DFT results

hexagonal Zr5Ge3 (0001) deposited on α-GaGeTe (0001) was studied in r2SCAN+rVV10, where its shortest interfacial contact distance equals 2.79 angstrom and its dipole-induced potential shift at the interface equals -1.64 eV.
Within HSE06, tetragonal BaPdInZn2 in I4mm, no. 107 is found to have a computed electronic band gap of 0.00 eV.
Within r2SCAN, of the electrons alone, at long wavelengths, tetragonal zinc antimonate in P4_2/mnm, no. 136 is found to have a birefringence of 0.082 and an index of refraction of 2.058.
Within r2SCAN+rVV10 shifted to the HSE06 gap, C18H30O24Zn3 in C2 is found to have an E_onset (direct absorption, α = 1/μm) of 4.46 eV, a computed absorption onset energy minus bandgap of 0.07 eV, an E_onset (direct absorption, α = 10/μm) of 4.49 eV, an absorption coefficient at 589 nm from direct transitions of 0.00 per μm and an ideal solar cell efficiency for a 0.5 μm thick absorber with direct absorption only of 0.0 %.